DFT results

tungsten ditelluride (001)/zinc tin phosphide (110) junction by r2SCAN+rVV10 (remark: this method failed a lab check: work of separation) => interface separation energy 0.26 J m-2
Nb(110) on Zr-ended CaZrO3(010) (orthorhombic perovskite structure) by r2SCAN+rVV10 (remark: this method failed a lab check: a work of adhesion's change between two substrates) => work of interfacial separation per unit area 2.01 J m-2, work of adhesion Wad (at most 2γ_metal) 2.01 J m-2, wetting angle θ 101 degrees
I4/mmm La2BiO2(101) on Fm-3m Co2MnSn(111) by r2SCAN+rVV10 => interface separation energy 2.58 J m-2, d_min (film–substrate) 1.89 Å, contact potential Vc -0.589 eV
Fd-3m MgAl2O4(110) on Pbam Bi2Al4O9(100) by r2SCAN+rVV10 => interface separation energy 1.29 J m-2, d_min (film–substrate) 1.76 Å, interfacial dipole energy 0.84 eV
silicon carbide (110) (F-43m)/Sr2GeSe4(010) junction, lattice match 2 by r2SCAN+rVV10 => interface separation energy 0.846 J m-2, d_min (film–substrate) 2.35 Å, interfacial dipole energy 1.27 eV
lanthanum monosulfide (100)/BST50(110) [perovskite (100)] junction by r2SCAN+rVV10 (remark: this method failed a lab check: work of separation) => interface separation energy 3.01 J m-2
lanthanum oxychloride (001)/palladium(II) selenide (001) junction by r2SCAN+rVV10 => interface separation energy 0.378 J m-2, d_min (film–substrate) 2.55 Å, interfacial dipole energy -0.599 eV
tantalum diarsenide (10-1)/Zr3AlN(010) junction by r2SCAN+rVV10 => interface separation energy 3.64 J m-2, d_min (film–substrate) 2.55 Å, contact potential Vc 0.97 eV
titanium disilicide (010) (Cmcm)/aluminum(100) junction, lattice match 2 by r2SCAN+rVV10 => interface separation energy 2.62 J m-2, d_min (film–substrate) 2.59 Å, contact potential Vc -0.606 eV
Nb5Te4(100)/LaGa2(0001) junction by r2SCAN+rVV10 => interface separation energy 1.45 J m-2, d_min (film–substrate) 3.06 Å, contact potential Vc 0.62 eV
cobalt(II) oxide (100)/hafnium silicate (110) junction by r2SCAN+rVV10 => interface separation energy 1.10 J m-2, d_min (film–substrate) 2.04 Å, interfacial dipole energy -1.02 eV
iridium(001)/wolframite-structured magnesium tungstate (010) stack by r2SCAN+rVV10 (remark: this method failed a lab check: a work of adhesion's change between two substrates) => work of interfacial separation per unit area 0.860 J m-2, work of adhesion Wad (at most 2γ_metal) 0.859 J m-2, wetting angle θ 139 degrees
zirconium tritelluride (10-1)/aluminum phosphide (110) junction by r2SCAN+rVV10 (remark: this method failed a lab check: work of separation) => interface separation energy 0.947 J m-2
InGaP2(100) [zincblende (110)]/germanium(110) junction by r2SCAN+rVV10 => interface separation work (W_sep) 2.22 J m-2, closest approach of atoms across the junction 2.35 Å, dipole at the interface 0.08 eV
I-42d CuGaS2(101) on C2/m In2Ge2O7(010) by r2SCAN+rVV10 => interface separation energy 0.84 J m-2, d_min (film–substrate) 1.94 Å, interfacial dipole energy 0.04 eV
zirconium ditelluride (0001)/copper dialuminide (101) junction by r2SCAN+rVV10 => interface separation energy 0.675 J m-2, d_min (film–substrate) 2.66 Å, contact potential Vc 0.306 eV
zirconium silicate (110)/silver sulfate (111) junction by r2SCAN+rVV10 => interface separation energy 0.781 J m-2, d_min (film–substrate) 2.11 Å, interfacial dipole energy 1.65 eV
nickel monoaluminide (110)/rhombohedral trifluoride-structured aluminum fluoride (01−12) stack by r2SCAN+rVV10 (remark: this method failed a lab check: a work of adhesion's change between two substrates) => work of interfacial separation per unit area 0.410 J m-2, work of adhesion Wad (at most 2γ_metal) 0.413 J m-2, wetting angle θ 143 degrees
LaCuO3(11-20)/gold(111) junction by r2SCAN+rVV10 => interface separation energy 1.37 J m-2, d_min (film–substrate) 2.12 Å, contact potential Vc 0.861 eV
calcium(111)/thulium oxysulfide (0001) junction by r2SCAN+rVV10 (remark: this method failed a lab check: work of separation) => interface separation energy 0.92 J m-2
P4/nmm Ba2OTe(001) on Pm-3m TlCl(110) by r2SCAN+rVV10 => interface separation energy 0.465 J m-2, d_min (film–substrate) 3.17 Å, interfacial dipole energy -0.754 eV
calcium fluoride (111)/silver sulfate (001) junction by r2SCAN+rVV10 => interface separation energy 0.519 J m-2, d_min (film–substrate) 2.29 Å, interfacial dipole energy -0.305 eV
Fm-3m KBr(100) on P42/mnm TiO2(100) by r2SCAN+rVV10 => interface separation energy 0.374 J m-2, d_min (film–substrate) 2.65 Å, interfacial dipole energy -0.530 eV
Fm-3m Pt(100) on P-6m2 NbN(10-12) by r2SCAN+rVV10 => interface separation energy 5.67 J m-2, d_min (film–substrate) 2.45 Å, contact potential Vc 1.79 eV